Computed values

Ca<sub>3</sub>Zn intermetallic (Cmcm, no. 63), neutral B interstitial defect, 24 atoms per supercell | HSE06 | density of states within about 0.4 eV of the Fermi energy 0.731 states/eV per atom